First-principles data

Compound  Space group  Functional  Remark  Result
TaNbC<sub>2</sub>  R-3m, No. 166  r2SCAN  -  unit cell volume (hexagonal axes) 134.2 Å³; number of formula units Z 3
ScMgPdIn  F-43m, No. 216  r2SCAN  -  unit cell volume 296.3 Å³; number of formula units Z 4
BiAlO<sub>3</sub>  R3m, No. 160  PBEsol  -  conventional cell volume (hexagonal axes, 30 atoms) 384.1 Å³; volume per atom 12.80 Å³
Ca<sub>2</sub>PbCl<sub>6</sub>  P-31m, No. 162  PET-OMAD-S+D3(BJ) (machine-learned potential)  -  volume of the unit cell 241.5 Å³; number of formula units Z 1; volume per atom 26.84 Å³
BaCa<sub>5</sub>Sr<sub>3</sub>Mg<sub>3</sub>  Cmm2, No. 35  r2SCAN  -  cell volume 1012 Å³; number of formula units Z 2; volume per atom 42.18 Å³
FeNi<sub>8</sub>Au<sub>2</sub>  C2/m, No. 12  PBEsol  -  volume of the conventional unit cell (Z = 2) 257.7 Å³; volume per atom 11.72 Å³
CuAl2-type Ta<sub>2</sub>Ni  -  r2SCAN  -  cell volume V 185.4 Å³; number of atoms in the cell 12
RuCoNi2Si8  P4mm  MACE-MPA-0 (machine-learned potential)  -  conventional cell volume (Z = 1) 164.6 Å³
Gd<sub>3</sub>Pd<sub>6</sub>Sb<sub>5</sub>  Pmmn, No. 59  PBE+U  -  unit cell volume 603.1 Å³; number of formula units Z 2
Al<sub>2</sub>Se<sub>2</sub>Te  R-3m, No. 166  r²SCAN+D3(BJ)  -  conventional cell volume (hexagonal axes, 15 atoms) 347.6 Å³; volume per atom 23.17 Å³
Fe<sub>2</sub>(NH<sub>2</sub>)F<sub>5</sub>  C2, No. 5  r²SCAN+U  -  volume of the unit cell (Z = 2) 211.8 Å³
NiAu(CN)3  C2/m  r2SCAN  -  cell volume 488.0 Å³; number of atoms in the cell 32
Cs<sub>2</sub>Ba<sub>2</sub>O<sub>3</sub>  R-3m, No. 166  r²SCAN+rVV10  -  cell volume V (hexagonal axes, 21 atoms) 530.0 Å³; volume per atom 25.24 Å³
IrPt<sub>2</sub>Si<sub>4</sub>  C2/m, No. 12  r2SCAN  -  volume of the unit cell (14 atoms) 216.5 Å³
BaBiP  Cmcm, No. 63  r²SCAN+rVV10  -  unit cell volume (Z = 4) 382.3 Å³
C15 ScAl2  Fd-3m  PET-OMATPES (a learned potential that was trained on r²SCAN), at its own relaxed structure and not DFT's  -  unit cell volume (Z = 8) 432.0 Å³
ZnPbAsSb  Cc, No. 9  PBEsol  -  unit cell volume (16 atoms) 467.1 Å³; volume per atom 29.19 Å³
TaNb<sub>2</sub>N<sub>3</sub>  Immm, No. 71  PET-MAD-S 1.6 (machine-learned potential)  -  cell volume (Z = 2) 130.3 Å³
Tl<sub>2</sub>CaF<sub>4</sub>  I4/mmm, No. 139  r2SCAN  -  unit cell volume (14 atoms) 269.5 Å³
Cu<sub>5</sub>AgP  P4/mmm, No. 123  r2SCAN  -  cell volume V 92.56 Å³; number of atoms in the cell 7; volume per atom 13.22 Å³
AgBS<sub>2</sub>  C2/c, No. 15  r²SCAN+D3(BJ)  doubtful: it relaxed to a cell whose proportions differ from the given one's by over 8%  unit cell volume 295.1 Å³; number of formula units Z 4
BaCaN<sub>4</sub>  C2/m, No. 12  r2SCAN  -  cell volume 187.6 Å³; number of atoms in the cell 12
LiSi<sub>2</sub>Sb<sub>3</sub>  Imm2, No. 44  HSE06  -  unit cell volume 331.3 Å³; number of formula units Z 2; volume per atom 27.61 Å³
BeAs<sub>2</sub>O<sub>6</sub>  P-31m, No. 162  HSE06  -  conventional cell volume (Z = 1) 78.66 Å³; volume per atom 8.740 Å³
Mn<sub>4</sub>CoTe<sub>6</sub>  R-3, No. 148  r2SCAN  doubtful  volume of the unit cell (hexagonal axes) 817.4 Å³; number of formula units Z 3
Ca3Ga2O6  I4/mmm  PBEsol  -  conventional cell volume (22 atoms) 267.5 Å³
zinc oxide (ZnO)  P6<sub>3</sub>mc, No. 186  PBEsol  -  cell volume (Z = 10) 235.3 Å³
γ-titanium aluminide  P4/mmm, No. 123  PBE  -  unit cell volume 32.45 Å³; number of formula units Z 1
TiPdZnIn  F-43m, No. 216  LDA  -  volume of the conventional unit cell (16 atoms) 250.8 Å³
MnP-type palladium monogermanide  -  PBEsol  -  unit cell volume 126.5 Å³; number of atoms in the cell 8; volume per atom 15.82 Å³
SrIrF7  C2/m  PBE  -  unit-cell volume (Z = 4) 563.4 Å³
GaAlP<sub>2</sub>  P-4m2, No. 115  r²SCAN+rVV10  -  unit-cell volume 81.16 Å³; number of atoms in the cell 4